DFT results

DFT (r2SCAN) run on orthorhombic AlRh6Mg5 [Immm, orthorhombic] finished: maximum ρλ over the transport axes = 9.67 ×10⁻¹⁶ Ω m²
DFT (r2SCAN) run on orthorhombic Ni2GeSe3 [Imm2, orthorhombic] finished: maximum ρλ over the transport axes = 38.0 ×10⁻¹⁶ Ω m²
DFT (r2SCAN) run on tetragonal PtIrRh6 [P4/mmm, tetragonal] finished: maximum ρλ over the transport axes = 5.49 ×10⁻¹⁶ Ω m²
DFT (r2SCAN) run on orthorhombic In4AuCa [Cmcm, orthorhombic] finished: maximum ρλ over the transport axes = 25.2 ×10⁻¹⁶ Ω m²
DFT (r2SCAN) run on rhombohedral RuTi3Se6 [R-3, rhombohedral] finished: maximum ρλ over the transport axes = 46.8 ×10⁻¹⁶ Ω m², transport spin polarization Pt = 24 %
DFT (r2SCAN) run on tetragonal Cu2NbTiGe4 [P4mm, tetragonal] finished: maximum ρλ over the transport axes = 89.3 ×10⁻¹⁶ Ω m²
DFT (r2SCAN) run on tetragonal AgMgLaGe2 [I-4m2, tetragonal] finished: maximum ρλ over the transport axes = 24.1 ×10⁻¹⁶ Ω m²
DFT (r2SCAN) run on orthorhombic MnTiAs [Pnma, orthorhombic] finished: maximum ρλ over the transport axes = 51.0 ×10⁻¹⁶ Ω m², transport spin polarization Pt = -40 %